{"compound": "tetragonal InNi₂Th₂", "space_group": "P4/mbm", "method": "r²SCAN", "unit cell volume [Å³]": 215.9, "number of formula units Z": 2}
{"compound": "triclinic C₂₈H₂₄Co₂N₆O₁₂", "space_group": "P1̄", "method": "r2SCAN+rVV10", "unit cell volume (Z = 1) [Å³]": 673.9}
{"compound": "α-Cr₂O₃", "method": "r²SCAN", "unit cell volume (hexagonal axes, 30 atoms) [Å³]": 290.1, "volume per atom [Å³]": 9.671}
{"compound": "monoclinic CdNiPt₂", "space_group": "C2/m", "method": "LDA", "unit cell volume [Å³]": 115.6, "number of formula units Z": 2, "volume per atom [Å³]": 14.45}
{"compound": "monoclinic PtTiTe₄", "space_group": "P2/m", "method": "PBE+D3(BJ)", "unit cell volume (6 atoms) [Å³]": 152.7, "volume per atom [Å³]": 25.45}
{"compound": "orthorhombic Ca₈N₂P₂TeSe", "space_group": "Amm2", "method": "r2SCAN0", "unit cell volume [Å³]": 654.7, "number of formula units Z": 2}
{"compound": "orthorhombic Th₃CeO₈", "space_group": "Pmmm", "method": "r²SCAN", "unit cell volume [Å³]": 172.2, "number of formula units Z": 1}
{"compound": "monoclinic Al₆TaTi", "space_group": "C2/m", "method": "LDA", "unit cell volume (16 atoms) [Å³]": 242.5}
{"compound": "paramelaconite (Cu₄O₃)", "method": "MACE-MPA-0 (machine-learned potential)", "unit cell volume [Å³]": 345.6, "number of formula units Z": 4}
{"compound": "hexagonal V₃ZrB₈", "space_group": "P6/mmm", "method": "r²SCAN", "unit cell volume (12 atoms) [Å³]": 100.3}
{"compound": "cubic Fe₄NaP₁₂", "space_group": "Im3̄", "method": "r²SCAN", "unit cell volume [Å³]": 473.3, "number of atoms in the cell": 34}
{"compound": "RuCo3Rh", "space_group": "R3m", "method": "GGA-PBEsol", "unit cell volume (hexagonal axes) [Å³]": 177.2, "number of formula units Z": 3}
{"compound": "triclinic KSbP₂S₆", "space_group": "P1", "method": "r²SCAN", "unit cell volume [Å³]": 276.8, "number of formula units Z": 1, "volume per atom [Å³]": 27.68}
{"compound": "Ni", "space_group": "Fm-3m", "method": "GGA-PBE", "unit cell volume [Å³]": 43.60, "number of atoms in the cell": 4}
{"compound": "trigonal MgBi₂Ba₃O₉", "space_group": "P3̄m1", "method": "r²SCAN", "unit cell volume (Z = 1) [Å³]": 221.8, "volume per atom [Å³]": 14.79}
{"compound": "rhombohedral AuPt₃Ca₂", "space_group": "R3̄m", "method": "GGA-PBEsol", "unit cell volume (hexagonal axes, Z = 3) [Å³]": 338.9}
{"compound": "monoclinic AlIn₃Sc₂N₆", "space_group": "Pm", "method": "GGA-PBEsol", "unit cell volume (12 atoms) [Å³]": 137.4}
{"compound": "hexagonal ZrO", "method": "r²SCAN", "unit cell volume (6 atoms) [Å³]": 77.30, "volume per atom [Å³]": 12.88}
{"compound": "Na2CuBe3P3", "space_group": "Cm", "method": "r2SCAN+rVV10", "unit cell volume [Å³]": 264.4, "number of atoms in the cell": 18, "volume per atom [Å³]": 14.69}
{"compound": "Li2TaNbO6", "space_group": "R3", "method": "MACE-MPA-0+D3(BJ) (machine-learned potential)", "unit cell volume (hexagonal axes) [Å³]": 319.6, "number of atoms in the cell": 30}
{"compound": "LiMgPdSn-type AlCoFeV", "method": "GGA-PBEsol", "unit cell volume [Å³]": 183.0, "number of atoms in the cell": 16}
{"compound": "PtInTl", "space_group": "F-43m", "method": "r²SCAN", "unit cell volume (12 atoms) [Å³]": 278.5, "volume per atom [Å³]": 23.21}
{"compound": "monoclinic Al₂Ga₂N₃P", "space_group": "Cm", "method": "PET-OMAD-S (machine-learned potential)", "unit cell volume (16 atoms) [Å³]": 207.7}
{"compound": "monoclinic VScAs₂O₈", "space_group": "C2/m", "method": "GGA-PBEsol", "unit cell volume [Å³]": 290.6, "number of formula units Z": 2, "volume per atom [Å³]": 12.11}
{"compound": "tetragonal AlLi₂NaAs₂", "space_group": "I4̄2d", "method": "r2SCAN+rVV10", "unit cell volume [Å³]": 469.7, "number of atoms in the cell": 24}
{"compound": "Na2PbTcF8", "space_group": "P2/m", "method": "r²SCAN", "unit cell volume (Z = 1) [Å³]": 174.2}
{"compound": "Ti2TaAl3", "space_group": "P2/m", "method": "AM05", "unit cell volume (Z = 1) [Å³]": 95.39, "volume per atom [Å³]": 15.90}
{"compound": "orthorhombic ZnMgSiO₄", "space_group": "Imma", "method": "r²SCAN", "unit cell volume [Å³]": 266.0, "number of atoms in the cell": 28}
{"compound": "KBaB5O9", "space_group": "P21/c", "method": "HSE06", "unit cell volume (Z = 4) [Å³]": 811.5, "volume per atom [Å³]": 12.68}
{"compound": "triclinic AlTlZnSe₃Te", "space_group": "P1", "method": "HSE06", "unit cell volume (7 atoms) [Å³]": 196.2}
{"compound": "rhombohedral Li₅Ge₂", "space_group": "R3̄m", "method": "r2SCAN+rVV10", "unit cell volume (hexagonal axes, Z = 3) [Å³]": 307.2, "volume per atom [Å³]": 14.63}
{"compound": "triclinic V₃FeZn₂O₁₁", "space_group": "P1̄", "method": "r2SCAN+U", "unit cell volume (Z = 2) [Å³]": 413.1}